crystal; symmetry; method; result
monoclinic C4H4BrN2NaO3; No. 15; r2SCAN+rVV10; "root-mean-square displacement of Na along one axis at 0 K 0.069 Å; root-mean-square displacement of C along one axis at 0 K 0.062 Å; root-mean-square displacement of O along one axis at 0 K 0.074 Å; root-mean-square displacement of N along one axis at 0 K 0.068 Å; root-mean-square displacement of H along one axis at 0 K 0.138 Å; root-mean-square displacement of Br along one axis at 0 K 0.054 Å"
cubic MnCr2Se2S2; No. 216; DFT (r2SCAN); "root-mean-square displacement of Mn along one axis at 0 K 0.046 Å; root-mean-square displacement of Cr along one axis at 0 K 0.042 Å; root-mean-square displacement of Se along one axis at 0 K 0.040 Å; root-mean-square displacement of S along one axis at 0 K 0.049 Å"
trigonal Ba3ZnNb2O9; No. 164; DFT (r2SCAN); "root-mean-square displacement of Ba along one axis at 0 K 0.036 Å; root-mean-square displacement of Zn along one axis at 0 K 0.043 Å; root-mean-square displacement of Nb along one axis at 0 K 0.031 Å; root-mean-square displacement of O along one axis at 0 K 0.059 Å"
cristobalite-type BPO4; No. 82; DFT (r2SCAN); "root-mean-square displacement of B along one axis at 0 K 0.050 Å; root-mean-square displacement of P along one axis at 0 K 0.038 Å; root-mean-square displacement of O along one axis at 0 K 0.053 Å"
cubic CsCdCl3; No. 221; r2SCAN+rVV10; "root-mean-square displacement of Cs along one axis at 0 K 0.051 Å; root-mean-square displacement of Cd along one axis at 0 K 0.041 Å; root-mean-square displacement of Cl along one axis at 0 K 0.068 Å"
orthorhombic Y2Si2O7; No. 62; DFT (r2SCAN); "root-mean-square displacement of Y along one axis at 0 K 0.035 Å; root-mean-square displacement of Si along one axis at 0 K 0.040 Å; root-mean-square displacement of O along one axis at 0 K 0.056 Å"
delta-Pd2Al3; P-3m1; DFT (r2SCAN); "root-mean-square displacement of Pd along one axis at 0 K 0.035 Å; root-mean-square displacement of Al along one axis at 0 K 0.052 Å"
rhombohedral BaSi(BO3)2; No. 148; DFT (r2SCAN); "root-mean-square displacement of Ba along one axis at 0 K 0.037 Å; root-mean-square displacement of Si along one axis at 0 K 0.041 Å; root-mean-square displacement of B along one axis at 0 K 0.050 Å; root-mean-square displacement of O along one axis at 0 K 0.055 Å"
monoclinic Mg5Al7O16; No. 10; DFT (r2SCAN); "root-mean-square displacement of Mg along one axis at 0 K 0.048 Å; root-mean-square displacement of Al along one axis at 0 K 0.044 Å; root-mean-square displacement of O along one axis at 0 K 0.050 Å"
rhombohedral BiNiIn2O6; No. 146; r2SCAN+U; "root-mean-square displacement of Bi along one axis at 0 K 0.029 Å; root-mean-square displacement of Ni along one axis at 0 K 0.041 Å; root-mean-square displacement of In along one axis at 0 K 0.034 Å; root-mean-square displacement of O along one axis at 0 K 0.057 Å"
tetragonal Ba2FeO3F; No. 129; r2SCAN+U; "root-mean-square displacement of Ba along one axis at 0 K 0.035 Å; root-mean-square displacement of Fe along one axis at 0 K 0.039 Å; root-mean-square displacement of O along one axis at 0 K 0.059 Å; root-mean-square displacement of F along one axis at 0 K 0.075 Å"
monoclinic Cu4MnSi2S7; No. 5; DFT (r2SCAN); "root-mean-square displacement of Cu along one axis at 0 K 0.053 Å; root-mean-square displacement of Mn along one axis at 0 K 0.052 Å; root-mean-square displacement of Si along one axis at 0 K 0.048 Å; root-mean-square displacement of S along one axis at 0 K 0.050 Å"
Bi2MgSe4; R-3m; r2SCAN+rVV10; "root-mean-square displacement of Bi along one axis at 0 K 0.037 Å; root-mean-square displacement of Mg along one axis at 0 K 0.063 Å; root-mean-square displacement of Se along one axis at 0 K 0.045 Å"
BaYCuFeO5; P4mm; r2SCAN+U; "root-mean-square displacement of Ba along one axis at 0 K 0.037 Å; root-mean-square displacement of Y along one axis at 0 K 0.036 Å; root-mean-square displacement of Cu along one axis at 0 K 0.039 Å; root-mean-square displacement of Fe along one axis at 0 K 0.038 Å; root-mean-square displacement of O along one axis at 0 K 0.058 Å"
tetragonal HoCr2Si2; No. 139; DFT (r2SCAN); "root-mean-square displacement of Ho along one axis at 0 K 0.032 Å; root-mean-square displacement of Cr along one axis at 0 K 0.042 Å; root-mean-square displacement of Si along one axis at 0 K 0.047 Å"
tetragonal Cs3ZnBr5; No. 140; r2SCAN+rVV10; "root-mean-square displacement of Cs along one axis at 0 K 0.052 Å; root-mean-square displacement of Zn along one axis at 0 K 0.052 Å; root-mean-square displacement of Br along one axis at 0 K 0.058 Å"
M'-LuTaO4; -; DFT (r2SCAN); "root-mean-square displacement of Lu along one axis at 0 K 0.030 Å; root-mean-square displacement of Ta along one axis at 0 K 0.027 Å; root-mean-square displacement of O along one axis at 0 K 0.054 Å"
cotunnite-type PbBr2; -; r2SCAN+rVV10; "root-mean-square displacement of Pb along one axis at 0 K 0.045 Å; root-mean-square displacement of Br along one axis at 0 K 0.051 Å"
orthorhombic MgB2C2; No. 64; DFT (r2SCAN); "root-mean-square displacement of Mg along one axis at 0 K 0.054 Å; root-mean-square displacement of B along one axis at 0 K 0.050 Å; root-mean-square displacement of C along one axis at 0 K 0.051 Å"
Ag2GeS3; Cmc21; DFT (r2SCAN); "root-mean-square displacement of Ag along one axis at 0 K 0.060 Å; root-mean-square displacement of Ge along one axis at 0 K 0.043 Å; root-mean-square displacement of S along one axis at 0 K 0.056 Å"
Nd2HgO4; C2/m; DFT (r2SCAN); "root-mean-square displacement of Nd along one axis at 0 K 0.031 Å; root-mean-square displacement of Hg along one axis at 0 K 0.035 Å; root-mean-square displacement of O along one axis at 0 K 0.058 Å"
LaRu2Al2B; P4/mmm; DFT (r2SCAN); "root-mean-square displacement of La along one axis at 0 K 0.035 Å; root-mean-square displacement of Ru along one axis at 0 K 0.032 Å; root-mean-square displacement of Al along one axis at 0 K 0.049 Å; root-mean-square displacement of B along one axis at 0 K 0.058 Å"
CeScO3; Pnma; r2SCAN+U; "root-mean-square displacement of Ce along one axis at 0 K 0.034 Å; root-mean-square displacement of Sc along one axis at 0 K 0.039 Å; root-mean-square displacement of O along one axis at 0 K 0.059 Å"
NbCoP; Pnma; DFT (r2SCAN); "root-mean-square displacement of Nb along one axis at 0 K 0.032 Å; root-mean-square displacement of Co along one axis at 0 K 0.038 Å; root-mean-square displacement of P along one axis at 0 K 0.042 Å"